According to HSE06 hybrid DFT, tetragonal Be4CdTe5 (I-4m2) (+0.8% uniaxial strain along [001]) (remark: without LO-TO splitting) has a highest zone-center phonon of 522 cm-1. According to r2SCAN with HSE06 band edges, the oxygen vacancy in rhombohedral SrC2O2N2 (R3c) (site 18b at 0.17 0.42 0.54) (remark: further charges may be stable) has a transition level above valence band (-1/-2) of 5.06 eV and a transition level below conduction band (-1/-2) of 0.32 eV.